DFT results

We ran r2SCAN on CoGa$_{3}$Zr$_{2}$ [P6$_{3}$/mmc] and found that its number of electrons in occupied 4d states per Zr atom is 3.1, its centre of gravity of the occupied Zr 4d states with respect to the Fermi energy is -1.87 eV, its number of electrons in occupied 3d states per Co atom is 7.8, its centre of gravity of the occupied Co 3d states with respect to the Fermi energy is -1.97 eV, its number of electrons in occupied 4s states per Ga atom is 1.0 and its centre of gravity of the occupied Ga 4s states with respect to the Fermi energy is -7.12 eV.

We ran HSE06 on Mg$_{2}$MoPt$_{3}$ [P4/mmm] (remark: without LO-TO splitting) and found that its maximum zone-center phonon frequency (no LO-TO splitting) is 305 cm^-1.

When Cr$_{2}$IrN [R3m] is calculated with r2SCAN, the shear modulus is 155 GPa, the tensile modulus is 379 GPa, the negative ratio of transverse to axial strain is 0.23, the ρ is 11.6 g/cm3, the bulk modulus −V(∂P/∂V) is 229 GPa and the universal elastic anisotropy index is 0.11.

When silver incorporated on the rhodium sublattice (Ag$_{Rh}$) (site 1 of 2) in Rh$_{2}$Sr [P6$_{3}$/mmc] (with 4.17% silver) is calculated with SCAN+rVV10, the mean density of states in a window of roughly ±0.4 eV centred on E$_{F}$ is 0.910 states/eV per atom.

When H1 O5 Pr1 S1 [P21/c, monoclinic] is calculated with r2SCAN, the average Pr Bader charge is 2.37 e, the average H Bader charge is 0.59 e, the average S Bader charge is 4.11 e and the average O Bader charge is -1.42 e.

When a-SiO$_{2}$-Al$_{2}$O$_{3}$-B$_{2}$O$_{3}$ (molar ratio 65.8:19.5:14.8) is calculated with r2SCAN+rVV10 (remark: a learned potential made the glass), the mass density is 2.244 g/cm3, the tensile modulus is 59.3 GPa, the mean coordination of the cations is 3.83, the mean bond length ⟨d⟩ is 1.617 Å and the ΔE$_{form}$ is -2.90 eV/atom.

When AsSe$_{2}$Te [P1] is calculated with r2SCAN and r2SCAN+rVV10 (remark: signs depend on the cell's orientation), the clamped-ion electro-optic coefficient r$_{11}$ is -4.38 pm/V, the clamped-ion electro-optic coefficient r$_{12}$ is 0.01 pm/V, the clamped-ion electro-optic coefficient r$_{62}$ is -3.00 pm/V, the clamped-ion electro-optic coefficient r$_{53}$ is -0.02 pm/V, the clamped-ion electro-optic coefficient r$_{21}$ is -2.28 pm/V and the clamped-ion electro-optic coefficient r$_{52}$ is -0.59 pm/V.

We ran r2SCAN on La$_{5}$O$_{12}$Sn$_{2}$ [C2/m] and found that its u$_{rms}$(La) along a at 298 K is 0.074 Å, its b-axis RMS displacement of La at 298 K is 0.076 Å, its rms thermal displacement of La atoms parallel to c at 298 K is 0.072 Å, its u$_{rms}$(Sn) along a at 298 K is 0.065 Å, its b-axis RMS displacement of Sn at 298 K is 0.060 Å and its rms thermal displacement of Sn atoms parallel to c at 298 K is 0.072 Å.

When LaN$_{4}$Y$_{3}$ [P2/c] is calculated with r2SCAN, the number of electrons in occupied 2p states per N atom is 4.1 and the occupied N 2p band centre relative to the VBM is -1.48 eV.

We ran HSE06 on CrO$_{6}$PbRe [P312] and found that its theoretical E$_{gap}$ is 1.82 eV.

When BaZnGa [P-6m2] is calculated with r2SCAN, the reflectivity (450 nm) is 40 %, the reflectivity (550 nm) is 50 %, the reflectivity (633 nm) is 58 % and the reflectivity (650 nm) is 59 %.

When ClTeY [Pmmn] is calculated with r2SCAN+rVV10 shifted to the HSE06 gap, the theoretical absorption onset relative to the band gap is 0.85 eV, the photon energy at which the direct absorption coefficient reaches 10 μm⁻¹ is 3.08 eV, the coefficient of direct absorption for 589 nm light is 0.00 per μm and the ideal solar conversion efficiency of a 0.5 micron thick PV cell without phonon-assisted absorption is 5.6 %.

We ran r2SCAN on Sn2BiSb4 [R-3m] and found that its net magnetization is 0.00 μB/atom.

We ran r2SCAN on F$_{6}$InP [R$\bar{3}$m] and found that its average electron effective mass is 0.93 m_0.

As measured, Fe2NiO4 (Fd-3m) has a Young's modulus of 180 GPa and a Poisson's ratio of 0.327 (polycrystal, 298 K). As measured, Fe2NiO4 (trevorite, Fd-3m) has a shear modulus of 71.3 GPa (ultrasonic). We ran optB88-vdW on inverse spinel Fe$_{2}$NiO$_{4}$ [Imma] and found that its isotropic modulus of rigidity is 61.3 GPa, its isotropic Young's modulus is 165 GPa and its Poisson coefficient ν in the isotropic approximation is 0.346.

When Mg$_{3}$Ni$_{2}$Tb$_{2}$ [Cmmm] is calculated with r2SCAN, the Tb 5d PDOS at E$_{F}$ (states/eV/Tb atom) is 0.88 and the Ni 3d PDOS at E$_{F}$ (states/eV/Ni atom) is 0.48.

When Fe$_{4}$ScSn$_{6}$ [I$\bar{4}$2m] is calculated with r2SCAN + spin-orbit coupling, the orbital moment per Sc atom (M ∥ c) is 0.000 μ_B.

We ran HSE06 on C on O's site in Hg2P2O7·2H2O [P-1] (site 2i at 0.16 0.76 0.02) (remark: further charges may be stable) and found that its trap level E$_{t}$ − E$_{v}$ (2+/0) is 1.81 eV, its trap depth E$_{c}$ − E$_{t}$ (2+/0) is 1.96 eV, its trap level E$_{t}$ − E$_{v}$ (0/2−) is 2.69 eV and its trap depth E$_{c}$ − E$_{t}$ (0/2−) is 1.08 eV.

When hole carriers in triclinic O$_{7}$Sr$_{2}$V$_{2}$ is calculated with r2SCAN + spin-orbit coupling (remark: The holes are so heavy that they may hop rather than move in bands, which the calculation assumes), the S (600 K, doping 1e+18 cm⁻³) is 830 uV/K, the S (600 K, doping 1e+19 cm⁻³) is 631 uV/K, the S (600 K, doping 1e+20 cm⁻³) is 433 uV/K and the S (600 K, doping 1e+21 cm⁻³) is 236 uV/K.

When CaCuPuSe$_{3}$ [Cmcm] is calculated with r2SCAN, the magnetization is 0.40 T.

We ran r2SCAN+rVV10 on C$_{2}$TeTm$_{2}$ [C2/c] and found that its incompressibility is 87 GPa.

We ran HSE06 on Ba$_{2}$O$_{5}$Sc$_{2}$ [P4/mmm] (under 3 GPa pressure) and found that its theoretical E$_{gap}$ is 3.02 eV.

When LaRh3Si2 [P6/mmm] is calculated with r2SCAN, the second-order elastic constant C$_{11}$ is 307 GPa, the second-order elastic constant C$_{12}$ is 89.6 GPa, the second-order elastic constant C$_{13}$ is 117 GPa, the second-order elastic constant C$_{33}$ is 353 GPa and the second-order elastic constant C$_{44}$ is 89.0 GPa.

When BaMgTl$_{3}$ [I$\bar{4}$m2] is calculated with HSE06, the theoretical E$_{gap}$ is 0.00 eV.